Computed values

[r2SCAN+rVV10] CsAuO in I4/mmm: second-order elastic constant C11 = 51.1 GPa, second-order elastic constant C12 = 21.3 GPa, second-order elastic constant C13 = 15.7 GPa, second-order elastic constant C33 = 59.5 GPa, second-order elastic constant C44 = 5.9 GPa, second-order elastic constant C66 = 15.8 GPa
[r2SCAN+U] Mn2O3 in C2/c: second-order elastic constant C46 = -1.5 GPa
[DFT (r2SCAN)] La2CuN2 in I4/mmm: second-order elastic constant C11 = 185 GPa, second-order elastic constant C12 = 79.6 GPa, second-order elastic constant C13 = 58.0 GPa, second-order elastic constant C33 = 239 GPa, second-order elastic constant C44 = 48.4 GPa, second-order elastic constant C66 = 75.0 GPa
[DFT (r2SCAN)] B2S3 in Cc, #9: second-order elastic constant C46 = -4.1 GPa
[DFT (r2SCAN)] Zr4SnAsN2 in P-6m2, #187: second-order elastic constant C11 = 251 GPa, second-order elastic constant C12 = 101 GPa, second-order elastic constant C13 = 114 GPa, second-order elastic constant C33 = 287 GPa, second-order elastic constant C44 = 113 GPa
[r2SCAN+rVV10] YCu2ScTe4 in P2/m, #10: second-order elastic constant C44 = 28.2 GPa, second-order elastic constant C55 = 22.7 GPa, second-order elastic constant C66 = 26.4 GPa, second-order elastic constant C15 = 4.6 GPa, second-order elastic constant C25 = 10.5 GPa, second-order elastic constant C35 = -4.8 GPa
[DFT (r2SCAN)] BaSr6 in P-1: second-order elastic constant C45 = 2.3 GPa, second-order elastic constant C46 = -2.7 GPa, second-order elastic constant C56 = -0.1 GPa
[DFT (r2SCAN)] YMnPd6 in P4/mmm, #123: second-order elastic constant C11 = 181 GPa, second-order elastic constant C12 = 127 GPa, second-order elastic constant C13 = 129 GPa, second-order elastic constant C33 = 183 GPa, second-order elastic constant C44 = 75.3 GPa, second-order elastic constant C66 = 70.1 GPa
[r2SCAN+rVV10] C10H12N4O in P2/c, #13: second-order elastic constant C11 = 31.8 GPa, second-order elastic constant C12 = 12.3 GPa, second-order elastic constant C13 = 6.4 GPa, second-order elastic constant C22 = 19.9 GPa, second-order elastic constant C23 = 8.7 GPa, second-order elastic constant C33 = 16.8 GPa
[DFT (r2SCAN)] Cr2SiB2 in Cmmm, #65: second-order elastic constant C11 = 552 GPa, second-order elastic constant C12 = 163 GPa, second-order elastic constant C13 = 160 GPa, second-order elastic constant C22 = 610 GPa, second-order elastic constant C23 = 160 GPa, second-order elastic constant C33 = 495 GPa
[DFT (r2SCAN)] TaH2 in Fm-3m, #225: second-order elastic constant C11 = 297 GPa, second-order elastic constant C12 = 165 GPa, second-order elastic constant C44 = 86.0 GPa
[DFT (r2SCAN)] Ti2Co3In in P-3m1, #164: second-order elastic constant C11 = 287 GPa, second-order elastic constant C12 = 98.7 GPa, second-order elastic constant C13 = 93.9 GPa, second-order elastic constant C33 = 282 GPa, second-order elastic constant C44 = 86.9 GPa, second-order elastic constant C14 = 12.8 GPa